Calculated properties

## HfSnO₄(110) (Cmmm, No. 65), O-terminated, with Hf beneath, from the bulk band edges
HSE06 hybrid DFT results
surface ionization energy: 8.96 eV

## Ca₄P₂O(001) (I4/mmm) with a KLaO₂(0001) (R3̄m) overlayer, coincidence cell 2
r2SCAN+rVV10 with HSE06 band edges results
valence band offset of KLaO₂ with respect to Ca₄P₂O: 0.672 eV
conduction band offset of KLaO₂ with respect to Ca₄P₂O: 3.77 eV

## FeTi2O5 (Cmcm)
r2SCAN+U results
E above hull: 2 meV/atom
ρ_calc: 4.14 g/cm3

## Rb2KInF6 (P21/c)
r2SCAN meta-GGA results
elastic shear modulus: 13.3 GPa
Young modulus: 35.7 GPa
Poisson ratio: 0.34
ρ_calc: 3.88 g/cm3
bulk modulus under hydrostatic loading: 37.4 GPa
universal anisotropy index A^U: 0.77

## Ca₃IrN₃ (P6₃/m, No. 176)
HSE06 hybrid DFT results
computed band gap: 0.29 eV

## CH₃Cl₃Te (P2₁/c, No. 14)
r2SCAN+rVV10 and r2SCAN results
Fröhlich polaron constant α of conduction electrons: 3.68
Eb (electron polaron): 104 meV
electron effective mass including polaronic renormalisation: 3.1 m₀
valence-band Fröhlich constant: 6.08
effective LO phonon energy ħω_LO: 27 meV

## BaSnS3 (Pnma), interstitial S
r2SCAN+rVV10 with HSE06 band edges results
unpaired electron number in the q = +2 state: 0.00
unpaired electron number in the q = +1 state: 1
unpaired electron number in the q = 0 state: 0.00

## Ba₂BiInSe₅ (Cmc2₁, No. 36), Mn_In center
HSE06 hybrid DFT results
acceptor level (0/−) above Ev: 0.23 eV
acceptor level (0/−) below Ec: 1.55 eV

## HgCrO4 (Cmcm), (112) surface, on: anion
r2SCAN meta-GGA results
adsorption energy of atomic hydrogen on a surface anion: -0.66 eV

## LaPtSbO₆ (P312, No. 149)
SevenNet-0 (machine-learned potential) results
mean atomic volume: 14.4 Å³/atom

## ScNi4Si3 (Cmcm)
r2SCAN meta-GGA results
ρ_calc: 6.06 g/cm3
decomposition energy (negative if stable): 29 meV/atom
cohesive energy of the solid: 5.27 eV per atom
N(EF): 0.48 per eV per atom

## CaSn₄Te₅ (I4/m, No. 87)
r2SCAN+rVV10 results
ρ_calc: 5.99 g/cm3
decomposition energy (negative if stable): 19 meV/atom
cohesive energy of the solid: 3.45 eV per atom

## Tc4Os4CN (P-6m2)
GGA-PBEsol results
ρ_calc: 16.10 g/cm3
decomposition energy (negative if stable): 10 meV/atom
N(EF): 0.46 per eV per atom

## PdCo₈ (I4/mmm, No. 139)
HSE06 hybrid DFT results
remark: doubtful: the cell isn't fully relaxed
D(E) averaged from about 0.2 eV below to about 0.2 eV above EF: 0.249 states/eV per atom
spin polarisation of the electronic states near the Fermi level: -19.74 %
largest atomic spin magnetic moment: 2.131 μB

## YMg(110) (Pm3̄m) on top of InGa₃N₄(010) (Cm) [wurtzite (11-20)]
r2SCAN+rVV10 results
minimum interfacial distance: 2.13 Å
interfacial dipole energy: -0.499 eV

## Eu₃Ta₂N₆ (I4/mmm, No. 139)
HSE06 hybrid DFT results
computed energy gap for one spin direction: 0.94 eV

## La2AgP2O (C2/m), (110) surface, 4.0 Å film
r2SCAN meta-GGA results
surface electron affinity (EA): 2.04 eV

## schafarzikite-type MgSb₂O₄
r2SCAN meta-GGA results
elastic shear modulus: 24 GPa
Young modulus: 64 GPa

## BaIn₂Sn₂ (I4/mmm, No. 139)
r2SCAN meta-GGA results
imaginary part of the dielectric constant due to interband transitions at 0.5 eV: 75
imaginary part of the dielectric constant due to interband transitions at 0.75 eV: 56
imaginary part of the dielectric constant due to interband transitions at 1 eV: 38
imaginary part of the dielectric constant due to interband transitions at 1.25 eV: 27
imaginary part of the dielectric constant due to interband transitions at 1.5 eV: 23
imaginary part of the dielectric constant due to interband transitions at 2 eV: 24

## Sr2LaGaO5 (Fmmm), O vacancy, site 8e at 0.25 0.25 0, in the growth that favours it most
r2SCAN with HSE06 band edges results
remark: further charges may be stable
ΔHf (EF = E_VBM + Eg/2): 0.09 eV

## Sr₂BiV₃O₁₁ (P1̄, No. 2), hole trapped by its own lattice distortion
r2SCAN meta-GGA results
energy gain of the trapped state over the delocalized state: 0.57 eV
energy level above the valence band maximum: 1.42 eV
energy cost of the lattice distortion: 0.85 eV

## ScNi₄Cu₂ (I4/mmm, No. 139)
r2SCAN meta-GGA results
Drude plasma energy ħΩ_p: 3.25 eV
r.m.s. Fermi speed: 2.94 ×10⁵ m/s
figure of merit ρ0λ: 14.8 ×10⁻¹⁶ Ω m²
ωp,min: 3.06 eV
maximum plasma frequency: 3.62 eV
product of resistivity and electron mean free path along the most favourable axis: 12.0 ×10⁻¹⁶ Ω m²

## Eu3Pd2 (R-3)
r2SCAN meta-GGA results
elastic shear modulus: 16.9 GPa
Young modulus: 44.3 GPa
Poisson ratio: 0.31
ρ_calc: 8.04 g/cm3
bulk modulus under hydrostatic loading: 39.3 GPa
universal anisotropy index A^U: 0.10

## CsNpSn2Br8 (P-1)
HSE06 hybrid DFT results
computed minimum direct energy gap: 3.06 eV